Computed values

orthorhombic Er5Si4 was studied in DFT (r2SCAN), where its interband ε2 (3 eV) equals 11 and its interband ε2 (5 eV) equals 9.0.
Within DFT (r2SCAN), SnRhCoTi [F-43m, #216] is found to have a mean Bader basin volume (Ti) of 9.9 Å³, a mean Bader basin volume (Co) of 13.7 Å³, a mean Bader basin volume (Rh) of 19.3 Å³ and a mean Bader basin volume (Sn) of 17.2 Å³.
Within DFT (r2SCAN), CuAlGeS4 [I-4] is found to have a mean Bader charge (Cu) of 0.55 e, a mean Bader charge (Al) of 2.33 e, a mean Bader charge (Ge) of 1.41 e and a mean Bader charge (S) of -1.07 e.
In4Sb2S9 [P-3c1, #165] was studied in HSE06 with spin–orbit coupling, where its undoped carriers of each sign (900 K) equals 4.8e+16 per cm³.
ordered Ge0.25Sn0.625Si0.125 [Cmm2, #35] (+3% biaxial strain in the (001) plane) was studied in DFT (LDA) (remark: without LO-TO splitting), where its top optical phonon equals 329 cm⁻¹.
Within r²SCAN with HSE06 band edges, the point defect N_In in ordered In0.125Ga0.875N [Cm, #8] (in equilibrium with the phases into which the crystal would decompose) is found to have a formation energy with Fermi level at valence band top (charge +2) of 4.09 eV, a formation energy with Fermi level at valence band top (charge +1) of 4.71 eV and a formation energy with Fermi level at valence band top (charge 0) of 6.61 eV.
Within HSE06 with spin–orbit coupling, hole transport in GaO [P4_12_12, #92] (remark: The holes are so heavy that they may hop rather than move in bands, which the calculation assumes) is found to have a highest power factor over relaxation time (300 K) of 18 ×10¹⁰ W/(m K² s), a highest power factor over relaxation time (600 K) of 23 ×10¹⁰ W/(m K² s) and a highest power factor over relaxation time (900 K) of 24 ×10¹⁰ W/(m K² s).
Mn5Ir [C2/m] was studied in DFT (r2SCAN), where its energy of formation equals -0.23 eV per atom.
Ni3Fe [Cmmm, #65] was studied in DFT (r2SCAN), where its permittivity at 633 nm (ε1) equals -11 and its permittivity at 633 nm (ε2) equals 25.
The point defect Sb_S (site 1 of 4) in MoSnS2Se2 [P1, #1] (1 in 12) was studied in rVV10, where its density of states within about 0.4 eV of the Fermi level equals 0.397 states/eV per atom.
Within DFT (r2SCAN), CsFeIO6 [P312] is found to have a nearest neighbours (I–O) of 1.89 Å, a nearest neighbours (Fe–O) of 1.91 Å and a nearest neighbours (Cs–O) of 3.05 Å.
In4Sn5Bi [P4/mmm] was studied in DFT (r2SCAN), where its nearest neighbours (In–Sn) equals 3.32 Å and its nearest neighbours (Bi–Bi) equals 3.42 Å.